Calculated properties

crystal	space group	theory	remark	result
Na2CdSi	F-43m	PET-MAD-S 1.6 (machine-learned potential)	-	volume of the conventional unit cell (Z = 4) 327.1 Å³
Ba₃AgIn₂	Cmmm, No. 65	r2SCAN meta-GGA	-	unit cell volume (12 atoms) 440.5 Å³
B8 barium oxide	-	rigid-ion Morse (force field)	-	volume of the conventional unit cell (Z = 2) 83.54 Å³; volume per atom 20.89 Å³
ZnPbSn₂P₃Sb	P1, No. 1	DFT-LDA	-	unit cell volume 206.9 Å³; number of formula units Z 1
Y2Ni3SbCl	R3m	MACE-MPA-0 (machine-learned potential)	-	unit cell volume (hexagonal axes) 394.4 Å³; number of formula units Z 3
YCo₂Sb₂	I4/mmm, No. 139	GGA-PBEsol	-	unit cell volume (10 atoms) 187.4 Å³
TaNF	Cmmm, No. 65	GGA-PBEsol	-	unit cell volume 150.9 Å³; number of formula units Z 4
K2PtP2	Cmcm	optPBE-vdW	-	unit cell volume (20 atoms) 537.6 Å³
antifluorite rubidium telluride	-	SevenNet-l3i5 (machine-learned potential)	-	unit cell volume (12 atoms) 637.2 Å³
FeSO₄ (ferrous sulfate)	Pnma, No. 62	HSE06+D3	D3 may have made this false	volume of the unit cell (Z = 4) 279.8 Å³
Zr₂PdZn	P4/mmm, No. 123	rev-vdW-DF2	-	volume of the unit cell 73.64 Å³; number of atoms in the cell 4
Mg₂SeTe	R-3m, No. 166	optB88-vdW	-	conventional cell volume (hexagonal axes, 12 atoms) 289.2 Å³
Ag₂CdSnSe₃Te	Ama2, No. 40	GGA-PBEsol	-	cell volume 916.5 Å³; number of formula units Z 4; volume per atom 28.64 Å³
ZrSb₂O₇	C2/c, No. 15	r2SCAN meta-GGA	-	unit-cell volume 476.4 Å³; number of formula units Z 4
2H-WSe2	P63/mmc	r2SCAN+rVV10	-	conventional cell volume (6 atoms) 124.0 Å³; volume per atom 20.67 Å³
MoPt2	Immm	CHGNet 0.3.0 (machine-learned potential)	-	volume of the conventional unit cell 93.11 Å³; number of formula units Z 2
CoIn4Cu5	P3m1	r2SCAN meta-GGA	-	cell volume V 170.7 Å³; number of formula units Z 1; volume per atom 17.07 Å³
Na2NiSnO4	C2/m	r2SCAN+U	-	unit cell volume (96 atoms) 1076 Å³
K₃LuI₆	C2, No. 5	r2SCAN+rVV10	-	unit cell volume 897.8 Å³; number of atoms in the cell 20
MgCdGa	Pnma	r2SCAN+rVV10	-	unit cell volume (12 atoms) 239.6 Å³; volume per atom 19.97 Å³
Sc₂ZnSb₄	P-4m2, No. 115	r2SCAN meta-GGA	-	unit cell volume 170.5 Å³; number of formula units Z 1
Ga4SSe3	Cm	PET-OMat-S+D3(BJ) (machine-learned potential)	-	conventional cell volume 760.0 Å³; number of formula units Z 4
KScNb₂O₆	I-42m, No. 121	DFT-LDA	-	unit cell volume 234.1 Å³; number of atoms in the cell 20
Pb3SSeTe	I4mm	GGA-PBEsol	-	volume of the unit cell 353.0 Å³; number of formula units Z 2
Ba₂Ag	R-3m, No. 166	PET-OMAD-S (machine-learned potential)	-	unit cell volume (hexagonal axes) 433.5 Å³; number of atoms in the cell 9
Pb₄HfTi₃O₁₂	R3m, No. 160	HSE06 hybrid DFT	-	unit cell volume (hexagonal axes, 60 atoms) 780.0 Å³
chalcopyrite silver aluminum sulfide	-	r2SCAN+rVV10	-	volume of the unit cell 335.4 Å³; number of formula units Z 4; volume per atom 20.96 Å³
Ag₂TeI₆	R-3, No. 148	PET-OMat-S+D3(BJ) (machine-learned potential)	-	volume of the unit cell (hexagonal axes) 930.0 Å³; number of atoms in the cell 27
ScInN₂	P4/nmm, No. 129	PET-OMAD-S (machine-learned potential)	-	cell volume 94.98 Å³; number of atoms in the cell 8
Y₂AgAu₂	P4/mbm, No. 127	r2SCAN meta-GGA	-	conventional cell volume 229.0 Å³; number of atoms in the cell 10
VCo7	P-6m2	r2SCAN meta-GGA	doubtful	unit cell volume 86.76 Å³; number of atoms in the cell 8; volume per atom 10.84 Å³
Ac₆MoO₁₂	R-3, No. 148	r2SCAN meta-GGA	-	unit-cell volume (hexagonal axes, Z = 3) 1003 Å³